## film of fcc Pt(110) on orthorhombic Sr$_{2}$Nb$_{2}$O$_{7}$(010)
r2SCAN+rVV10 results
remark: this method failed a lab check: work of separation
work of separation W$_{sep}$: 1.31 J/m2

## film of tetragonal Ba$_{2}$ZnN$_{2}$(001) on rhombohedral LiRhO$_{2}$(10$\bar{1}$4)
r2SCAN+rVV10 results
work of separation W$_{sep}$: 1.33 J/m2
shortest nearest-neighbor distance across the interface: 2.17 Å
dipole potential step across the interface: -3.04 eV

## film of trigonal CaO$_{2}$H$_{2}$(0001) on monoclinic V$_{2}$O$_{5}$(001)
r2SCAN+rVV10 results
work of separation W$_{sep}$: 0.259 J/m2
shortest nearest-neighbor distance across the interface: 2.36 Å
dipole potential step across the interface: -2.24 eV

## P-3m1 Sb2Te(0001) on I4/mcm CuAl2(110)
r2SCAN+rVV10 results
work of separation W$_{sep}$: 0.743 J/m2
shortest nearest-neighbor distance across the interface: 2.67 Å
CPD: -0.235 eV

## film of SnSe(100) [Pnma] on rhombohedral CaGa$_{2}$As$_{2}$(11$\bar{2}$0), fit 3
r2SCAN+rVV10 results
work of separation W$_{sep}$: 0.630 J/m2
shortest nearest-neighbor distance across the interface: 2.43 Å
dipole potential step across the interface: -0.174 eV

## film of cubic BaZrO$_{3}$(100) on cubic SnTe(100)
r2SCAN+rVV10 results
work of separation W$_{sep}$: 0.69 J/m2
shortest nearest-neighbor distance across the interface: 2.16 Å
dipole potential step across the interface: -0.73 eV

## Cu3Au(111) on Mo2N(101) (anti-anatase structure)
r2SCAN+rVV10 results
work of separation W$_{sep}$: 2.78 J/m2
interfacial work of adhesion (bounded above by 2γ of the metal): 2.78 J/m2
Young contact angle θ$_{Y}$: 45 degrees
separation between the metal and substrate slabs: 1.72 Å

## film of cubic MgSe(100) on cubic LaN(100)
r2SCAN+rVV10 results
work of separation W$_{sep}$: 1.06 J/m2
shortest nearest-neighbor distance across the interface: 2.45 Å
dipole potential step across the interface: 2.60 eV